Calculated properties

When Zr5Ru4Cu in P4/mmm is calculated with r2SCAN, the unscreened Drude plasma energy is 3.93 eV, the minimum Drude plasma frequency over polarization directions is 2.87 eV, the lowest volume plasmon energy Ep is 12.51 eV, the solar absorptance αs (opaque) is 44 %, the T_vis of a 10 nm film is 23 % and the width of the hyperbolic region is 0.00 eV.
We ran r2SCAN on La8PdAl2 in C2/m, #12 and found that its unscreened Drude plasma energy is 2.26 eV, its minimum Drude plasma frequency over polarization directions is 2.00 eV, its lowest volume plasmon energy Ep is 11.33 eV, its Q_LSP (−ε′/ε″) at 633 nm is 0.35, its solar absorptance αs (opaque) is 35 % and its T_vis of a 10 nm film is 20 %.
When Sr2ZnIn3 in Pmm2, #25 is calculated with r2SCAN, the unscreened Drude plasma energy is 4.60 eV, the minimum Drude plasma frequency over polarization directions is 3.04 eV, the lowest volume plasmon energy Ep is 10.79 eV, the Q_LSP (−ε′/ε″) at 633 nm is 0.72, the solar absorptance αs (opaque) is 37 % and the T_vis of a 10 nm film is 35 %.
We ran r2SCAN+rVV10 on Sr2PdPt3Bi4 in P-4m2, #115 and found that its unscreened Drude plasma energy is 3.77 eV, its minimum Drude plasma frequency over polarization directions is 2.44 eV, its lowest volume plasmon energy Ep is 11.12 eV, its Q_LSP (−ε′/ε″) at 633 nm is 0.24, its solar absorptance αs (opaque) is 44 % and its T_vis of a 10 nm film is 40 %.
When Fe3GeTe2 in P63/mmc is calculated with r2SCAN+rVV10, the unscreened Drude plasma energy is 3.24 eV, the minimum Drude plasma frequency over polarization directions is 2.06 eV, the lowest volume plasmon energy Ep is 18.46 eV, the solar absorptance αs (opaque) is 51 %, the T_vis of a 10 nm film is 26 % and the width of the hyperbolic region is 0.00 eV.
When Sc2Hf3N4 in P-3m1 is calculated with r2SCAN, the unscreened Drude plasma energy is 3.02 eV, the minimum Drude plasma frequency over polarization directions is 2.96 eV, the lowest volume plasmon energy Ep is 14.71 eV, the Q_LSP (−ε′/ε″) at 633 nm is 0.17, the solar absorptance αs (opaque) is 50 % and the T_vis of a 10 nm film is 52 %.
We ran r2SCAN on CeTiGe in P4/nmm, #129 and found that its unscreened Drude plasma energy is 2.47 eV, its lowest volume plasmon energy Ep is 14.64 eV, its solar absorptance αs (opaque) is 52 %, its T_vis of a 10 nm film is 26 %, its width of the hyperbolic region is 0.00 eV and its interband ε2 averaged over 800–2500 nm is 21.
We ran r2SCAN on Pd6Zn5As in Immm, #71 and found that its unscreened Drude plasma energy is 4.71 eV, its minimum Drude plasma frequency over polarization directions is 3.39 eV, its Q_LSP (−ε′/ε″) at 633 nm is 1.0, its solar absorptance αs (opaque) is 31 %, its T_vis of a 10 nm film is 41 % and its width of the hyperbolic region is 0.00 eV.
We ran r2SCAN on Sr2Zn3 in Cmce and found that its unscreened Drude plasma energy is 3.47 eV, its minimum Drude plasma frequency over polarization directions is 2.60 eV, its lowest volume plasmon energy Ep is 9.99 eV, its Q_LSP (−ε′/ε″) at 633 nm is 1.0, its solar absorptance αs (opaque) is 32 % and its T_vis of a 10 nm film is 40 %.
When BaPd2BiSb in P21/m, #11 is calculated with r2SCAN+rVV10, the unscreened Drude plasma energy is 3.93 eV, the minimum Drude plasma frequency over polarization directions is 1.92 eV, the lowest volume plasmon energy Ep is 11.78 eV, the Q_LSP (−ε′/ε″) at 633 nm is 0.71, the solar absorptance αs (opaque) is 42 % and the T_vis of a 10 nm film is 56 %.
When Li3Ba2CdBi4 in P-4m2, #115 is calculated with r2SCAN+rVV10, the unscreened Drude plasma energy is 4.44 eV, the minimum Drude plasma frequency over polarization directions is 0.14 eV, the lowest volume plasmon energy Ep is 10.93 eV, the solar absorptance αs (opaque) is 54 %, the T_vis of a 10 nm film is 39 % and the width of the hyperbolic region is 1.01 eV.
When Ca2RuIr3Ge4 in P-4m2, #115 is calculated with r2SCAN, the unscreened Drude plasma energy is 4.24 eV, the minimum Drude plasma frequency over polarization directions is 2.78 eV, the lowest volume plasmon energy Ep is 18.33 eV, the Q_LSP (−ε′/ε″) at 633 nm is 0.12, the solar absorptance αs (opaque) is 41 % and the T_vis of a 10 nm film is 26 %.
When ordered Zr0.5Ti0.5W2 in F-43m, #216 is calculated with r2SCAN, the unscreened Drude plasma energy is 4.57 eV, the lowest volume plasmon energy Ep is 20.62 eV, the solar absorptance αs (opaque) is 41 %, the T_vis of a 10 nm film is 13 % and the interband ε2 averaged over 800–2500 nm is 30.
When Ba3Pd2Ge4 in C2/m, #12 is calculated with r2SCAN, the unscreened Drude plasma energy is 3.04 eV, the minimum Drude plasma frequency over polarization directions is 0.90 eV, the lowest volume plasmon energy Ep is 11.07 eV, the solar absorptance αs (opaque) is 53 %, the T_vis of a 10 nm film is 43 % and the width of the hyperbolic region is 0.10 eV.
We ran r2SCAN on Ta3MoCr8 in P3m1, #156 and found that its unscreened Drude plasma energy is 2.80 eV, its lowest volume plasmon energy Ep is 10.23 eV, its solar absorptance αs (opaque) is 38 %, its T_vis of a 10 nm film is 10 %, its width of the hyperbolic region is 0.00 eV and its interband ε2 averaged over 800–2500 nm is 50.
When Zr2PdPtCu2In2 in P-4m2, #115 is calculated with r2SCAN, the unscreened Drude plasma energy is 3.44 eV, the minimum Drude plasma frequency over polarization directions is 3.36 eV, the lowest volume plasmon energy Ep is 13.34 eV, the solar absorptance αs (opaque) is 49 %, the T_vis of a 10 nm film is 32 % and the width of the hyperbolic region is 0.00 eV.
We ran r2SCAN on Nb2Ni2In in P4/mbm, #127 and found that its unscreened Drude plasma energy is 2.59 eV, its minimum Drude plasma frequency over polarization directions is 2.14 eV, its lowest volume plasmon energy Ep is 16.75 eV, its solar absorptance αs (opaque) is 41 %, its T_vis of a 10 nm film is 15 % and its width of the hyperbolic region is 0.00 eV.
We ran r2SCAN on EuCo2Al9 in P6/mmm, #191 and found that its unscreened Drude plasma energy is 3.19 eV, its minimum Drude plasma frequency over polarization directions is 2.84 eV, its lowest volume plasmon energy Ep is 15.24 eV, its solar absorptance αs (opaque) is 45 %, its T_vis of a 10 nm film is 15 % and its width of the hyperbolic region is 0.00 eV.
We ran r2SCAN on Nb6Mo5Si in Immm, #71 and found that its unscreened Drude plasma energy is 4.26 eV, its minimum Drude plasma frequency over polarization directions is 3.97 eV, its lowest volume plasmon energy Ep is 15.27 eV, its Q_LSP (−ε′/ε″) at 633 nm is 0.02, its solar absorptance αs (opaque) is 36 % and its T_vis of a 10 nm film is 14 %.
When LaGa in Pm-3m, #221 is calculated with r2SCAN, the unscreened Drude plasma energy is 3.72 eV, the lowest volume plasmon energy Ep is 12.52 eV, the interband threshold energy Eib is 0.43 eV, the Q_LSP (−ε′/ε″) at 633 nm is 0.09, the solar absorptance αs (opaque) is 37 % and the T_vis of a 10 nm film is 17 %.
When Sc3InO2 in Pmmn is calculated with r2SCAN, the unscreened Drude plasma energy is 1.73 eV, the minimum Drude plasma frequency over polarization directions is 1.05 eV, the lowest volume plasmon energy Ep is 9.26 eV, the solar absorptance αs (opaque) is 52 %, the T_vis of a 10 nm film is 25 % and the width of the hyperbolic region is 0.00 eV.
We ran r2SCAN on Sc3PtGa2AlGe2 in Amm2, #38 and found that its unscreened Drude plasma energy is 3.13 eV, its minimum Drude plasma frequency over polarization directions is 2.78 eV, its lowest volume plasmon energy Ep is 15.67 eV, its solar absorptance αs (opaque) is 49 %, its T_vis of a 10 nm film is 19 % and its width of the hyperbolic region is 0.00 eV.
When ScTaPd6 in P4/mmm, #123 is calculated with r2SCAN, the unscreened Drude plasma energy is 2.31 eV, the minimum Drude plasma frequency over polarization directions is 2.10 eV, the lowest volume plasmon energy Ep is 9.34 eV, the solar absorptance αs (opaque) is 42 %, the T_vis of a 10 nm film is 8 % and the width of the hyperbolic region is 0.00 eV.
When YTaRu2 in P4/mmm, #123 is calculated with r2SCAN, the unscreened Drude plasma energy is 3.53 eV, the minimum Drude plasma frequency over polarization directions is 3.43 eV, the lowest volume plasmon energy Ep is 12.40 eV, the solar absorptance αs (opaque) is 45 %, the T_vis of a 10 nm film is 18 % and the width of the hyperbolic region is 0.00 eV.
When SrZn2AlGe in Imm2, #44 is calculated with r2SCAN, the unscreened Drude plasma energy is 4.65 eV, the minimum Drude plasma frequency over polarization directions is 2.61 eV, the lowest volume plasmon energy Ep is 13.21 eV, the solar absorptance αs (opaque) is 46 %, the T_vis of a 10 nm film is 19 % and the width of the hyperbolic region is 0.53 eV.
We ran r2SCAN on Y2Pd in Pnma, #62 and found that its unscreened Drude plasma energy is 2.52 eV, its minimum Drude plasma frequency over polarization directions is 1.81 eV, its lowest volume plasmon energy Ep is 12.12 eV, its Q_LSP (−ε′/ε″) at 633 nm is 0.15, its solar absorptance αs (opaque) is 48 % and its T_vis of a 10 nm film is 34 %.
We ran r2SCAN on YZrP2 in R-3m and found that its unscreened Drude plasma energy is 5.00 eV, its minimum Drude plasma frequency over polarization directions is 4.84 eV, its lowest volume plasmon energy Ep is 17.54 eV, its solar absorptance αs (opaque) is 54 %, its T_vis of a 10 nm film is 44 % and its width of the hyperbolic region is 0.00 eV.
We ran r2SCAN on BaCuAl in Pnma, #62 and found that its unscreened Drude plasma energy is 2.41 eV, its minimum Drude plasma frequency over polarization directions is 1.67 eV, its lowest volume plasmon energy Ep is 9.42 eV, its Q_LSP (−ε′/ε″) at 633 nm is 0.27, its solar absorptance αs (opaque) is 43 % and its T_vis of a 10 nm film is 32 %.
When YPd5Si in P4/mmm, #123 is calculated with r2SCAN, the unscreened Drude plasma energy is 3.88 eV, the minimum Drude plasma frequency over polarization directions is 3.45 eV, the interband threshold energy Eib is 0.45 eV, the solar absorptance αs (opaque) is 47 %, the T_vis of a 10 nm film is 17 % and the width of the hyperbolic region is 0.00 eV.
When SrMgZnSn2 in I-4m2, #119 is calculated with r2SCAN, the unscreened Drude plasma energy is 2.76 eV, the minimum Drude plasma frequency over polarization directions is 2.69 eV, the lowest volume plasmon energy Ep is 11.99 eV, the solar absorptance αs (opaque) is 49 %, the T_vis of a 10 nm film is 16 % and the width of the hyperbolic region is 0.00 eV.
We ran r2SCAN on Y2Rh4Pt2B in I4/mmm and found that its unscreened Drude plasma energy is 4.71 eV, its minimum Drude plasma frequency over polarization directions is 4.58 eV, its lowest volume plasmon energy Ep is 11.89 eV, its solar absorptance αs (opaque) is 43 %, its T_vis of a 10 nm film is 17 % and its width of the hyperbolic region is 0.00 eV.
We ran r2SCAN on Sr2Pd4GeSi3 in P-4m2 and found that its unscreened Drude plasma energy is 5.13 eV, its minimum Drude plasma frequency over polarization directions is 3.31 eV, its lowest volume plasmon energy Ep is 13.63 eV, its Q_LSP (−ε′/ε″) at 633 nm is 1.2, its solar absorptance αs (opaque) is 30 % and its T_vis of a 10 nm film is 42 %.